crystal; symmetry; case; measured; functional; remark; result
LiPbBiBr6; #163; -; -; r²SCAN+rVV10; -; "⟨V_Bader⟩(Li) 3.9 Å³; ⟨V_Bader⟩(Pb) 25.5 Å³; ⟨V_Bader⟩(Bi) 21.9 Å³; ⟨V_Bader⟩(Br) 38.6 Å³"
HfFeRhIn; F-43m; on the lattice of HfFeRhAl; -; MACE-MPA-0 (machine-learned potential); -; "longitudinal sound velocity v_l (polycrystalline) 5.772 km s⁻¹; polycrystalline shear wave velocity 2.840 km s⁻¹; Debye characteristic temperature from elastic data 388.9 K"
cubic LaTe(100)/rhombohedral CaCN2(11-20); -; -; -; r²SCAN+rVV10 with HSE06 band edges; this method failed a lab check: a barrier's change between two metals on one substrate; "n-SBH 1.42 eV; p-SBH 3.43 eV"
orpiment (As2S3); P21/c; -; As2S3 (amorphous): longitudinal speed of sound 2.6 km/s (298 K), transverse speed of sound 1.49 km/s (290 K), Debye temperature 450 K (calorimetric, glass, from Cp-T curves up to Tg, ±50 K, heat capacity curves); r²SCAN+rVV10; -; "B/G ratio 1.49; compressional wave velocity 3.37 km s⁻¹; transverse speed of sound 2.01 km s⁻¹; average speed of sound 2.22 km s⁻¹; Debye temperature θ_D 231 K; κ_min 0.50 W/mK"
CuAsO4; #15; gap: own, wavelength: 193, period: 100, width: 30, height: 150; -; r²SCAN, with independent particles; -; "193 nm refractive index (RI) of the film 1.78; extinction coefficient k of the film at 193 nm 0.58"
monoclinic gallium(III) selenide; -; point defect Ga_Se, position 4a, x/a = 0.13, y/b = 0.41, z/c = 0.36; -; r²SCAN with HSE06 band edges; further charges may be stable; "zero-phonon line for hole capture in charge state 0 1.26 eV; reorganisation energy λ for hole capture by a centre of charge 0 0.34 eV; ⟨ħω⟩ (h⁺ capture, initial q = 0) 18 meV; classical hole capture barrier from the configuration coordinate diagram (initial charge 0) 0.63 eV; emission peak energy for radiative hole capture in charge state 0 0.92 eV; full width at half maximum of the emission band at 300 K for hole capture at charge 0 0.32 eV"
Cu2HgSiTe2Se2; Fmm2; -; -; r²SCAN+rVV10; without LO-TO splitting; highest phonon wavenumber at q = 0 (without LO–TO splitting) 383 1/cm
Cu2InGaTe4; #121; (001) surface plane, half a layer of Cu termination above 2 Te, from the bulk band edges; -; r²SCAN+rVV10; -; VBM depth below vacuum 4.57 eV
Mn3SbTe3; #176; -; -; r²SCAN+rVV10; -; d ln M/d ln V 0.47
Ba4AgSb3O12; Im-3m; holes; -; HSE06 + spin-orbit coupling; -; "Seebeck coefficient (1e+18 cm⁻³ doping, 300 K) 577 uV/K; Seebeck coefficient (1e+19 cm⁻³ doping, 300 K) 380 uV/K; Seebeck coefficient (1e+20 cm⁻³ doping, 300 K) 192 uV/K; Seebeck coefficient (1e+21 cm⁻³ doping, 300 K) 65 uV/K"
La4IrSeS2; P2/m; -; -; r2SCAN meta-GGA; -; formation enthalpy -1.98 eV/atom
Rh5IrZn4; #123; -; -; r2SCAN meta-GGA; -; "minimum Rh–Zn interatomic distance 2.56 angstrom; minimum Rh–Ir interatomic distance 2.69 angstrom"
α-aluminum hydride; -; -; -; r2SCAN meta-GGA; -; "B/G ratio 0.78; compressional wave velocity 8.33 km s⁻¹; transverse speed of sound 5.73 km s⁻¹; average speed of sound 6.24 km s⁻¹; Debye temperature θ_D 916 K; κ_min 2.7 W/mK"
TiSiC2; #115; uniaxial strain ∥ [100]: +2.4%; -; SCAN; -; volume 11.9 Å³/atom
Ba2CaReO6; #2; -; -; PBEsol+U; -; highest polar LO phonon frequency 651 1/cm
Zn2Sc2O5; #160; for T = 300 K; -; r2SCAN meta-GGA; -; "lattice thermal conductivity 11 W/mK; lattice thermal conductivity without isotope scattering 11 W/mK; lattice thermal conductivity of a polycrystal with 100 nm grains 7.2 W/mK; thermal diffusivity α (lattice only) 4.0 mm²/s; C_V 2.68 MJ/(m³ K); anharmonic phonon linewidth as a percentage of phonon frequency (weighted by heat capacity) 2.6"
LaPd2Zn2; #12; -; -; r2SCAN meta-GGA; -; "magnitude of e²qQ/h at the Pd site 160 MHz; Pd NQR frequency ν_NQR (highest line) 47.8 MHz; electric field gradient V_zz at Zn 2.69 ×10²¹ V/m²; EFG asymmetry parameter η at the Zn site 0.14; magnitude of e²qQ/h at the Zn site 7.93 MHz; Zn NQR frequency ν_NQR (highest line) 2.37 MHz"
La5Sn2As; #140; -; -; r2SCAN meta-GGA; -; "La-5d N(E_F) per eV per La atom 1.03; La-4f N(E_F) per eV per La atom 0.092; Sn-5s N(E_F) per eV per Sn atom 0.017; Sn-5p N(E_F) per eV per Sn atom 0.14; As-4s N(E_F) per eV per As atom 0.018; As-4p N(E_F) per eV per As atom 0.11"
CaLaMg2Ni; #123; -; -; r2SCAN meta-GGA; -; "electric field gradient V_zz at Ni 15.3 ×10²¹ V/m²; EFG asymmetry parameter η at the Ni site 0.00; magnitude of e²qQ/h at the Ni site 59.8 MHz; Ni NQR frequency ν_NQR (highest line) 29.9 MHz"
CrTh3N6; #36; -; -; r2SCAN meta-GGA; -; "effective mass of electrons along the crystallographic a axis 3.3 m0; electron effective mass along the b axis 5.0 m0; m_e*[001] 7.7 m0"
antiperovskite Ti3InC; #221; (100) surface plane, Ti2C termination above TiIn and, on the other side, TiIn termination above Ti2C; -; r2SCAN meta-GGA; -; "mean surface excess energy per unit area 1.98 J/m^2; average isotropic surface stress (positive = tensile) 2.3 N/m"
Zn2Al2PN5; #33; -; -; r²SCAN+rVV10; -; calculated direct band gap 4.01 eV
FeIr2Pt; I-4m2; -; -; r2SCAN meta-GGA; -; "⟨V_Bader⟩(Fe) 9.2 Å³; ⟨V_Bader⟩(Ir) 15.6 Å³; ⟨V_Bader⟩(Pt) 15.8 Å³"
NbWRhIr; #119; -; -; r2SCAN meta-GGA; -; "L* (CIELAB colour) 82; color coordinate a* -2; CIELAB b* 0.00; CIELAB chroma C* 2"